According to r2SCAN+rVV10, Fm-3m ScSb(100) on I-42d AgGaSe2(110) has a minimum interfacial distance of 2.61 Å and an interface dipole of -0.46 eV.

At the r2SCAN+rVV10 level, Pm-3m TbHg(110) on P-4m2 InGaSb2(100) [zincblende (110)] shows a minimum interfacial distance of 2.85 Å and an interface dipole of -0.49 eV.